First-principles data

Formula, Symmetry, Case, Functional, Conductivity effective mass m*c at 600 K for an electron concentration of 10²¹ cm⁻³ [m_e], "Nv*K* (n-type, n = 10²¹ cm⁻³, T = 600 K)", Maximum n-type power factor along the best axis at 600 K (τ = 10 fs) [μW/(cm K²)], Inertial (conductivity) effective mass at 10²¹ holes/cm³ and 600 K [m_e], Fermi surface complexity factor at a hole concentration of 10²¹ cm⁻³ and 600 K, Doping-optimized p-type power factor along the most favorable axis at 600 K for a 10 fs scattering time [μW/(cm K²)]
K2Se2, Cmce, "temperature: 600, doping: 21", r2SCAN meta-GGA, 2.55, 1.1, 39.1, 3.50, 0.7, 20.7